First-principles data

Al3Si (P2/c) | r2SCAN | ΔEf: 0.09 eV/atom
La2Rh4CuGa3 (P-4m2) | r2SCAN | principal component of the electric field gradient at the lanthanum site: -0.50 ×10²¹ V/m² | La quadrupolar asymmetry parameter ηQ: 0.05 | abs(CQ) for La: 2.48 MHz | frequency of the uppermost La NQR line: 0.531 MHz | principal component of the electric field gradient at the copper site: -1.15 ×10²¹ V/m² | Cu quadrupolar asymmetry parameter ηQ: 0.00
alpha-Zn2V2O7 | r2SCAN shifted to the HSE06 gap | absorption threshold for vertical transitions at α = 1 μm⁻¹: 4.16 eV | computed onset–gap separation (E_onset − E_gap): 0.12 eV | absorption threshold for vertical transitions at α = 10 μm⁻¹: 4.32 eV | direct absorption coefficient at 589 nm: 0.00 per μm | photovoltaic efficiency limit of a 0.5 μm film from direct optical transitions: 0.0 %
Cs2SeI6 (Fm-3m) | r2SCAN+rVV10 | average Bader volume of Cs: 38.8 Å^3 | average Bader volume of Se: 18.8 Å^3 | average Bader volume of I: 46.5 Å^3
LaAuZn (P-6m2) | r2SCAN | L* (CIELAB colour): 83 | a*: 2 | yellowness (b*): 13 | metric chroma C*ab: 13
Cs2PbCuCl5 (Cmc21) | r2SCAN+rVV10 | occupied Cu 3d band centre relative to the VBM: -0.96 eV | Cl 3p electron count per atom (filled states): 5.6 | occupied Cl 3p band centre relative to the VBM: -3.53 eV
WO3 (P2_12_12_1), Nb at the W position, 1/8 substitution | r2SCAN | substitution energy: 0.46 eV
HfTaSn (I4/mmm) | r2SCAN | PDOS(EF) of hafnium 5d orbitals per eV per atom of Hf: 0.59 | PDOS(EF) of tantalum 5d orbitals per eV per atom of Ta: 0.51 | PDOS(EF) of tin 5s orbitals per eV per atom of Sn: 0.004 | PDOS(EF) of tin 5p orbitals per eV per atom of Sn: 0.12